Calculated properties

* FrIn3Br8 [P-3m1]: r²SCAN+rVV10 splitting of the top two valence bands 0.76 eV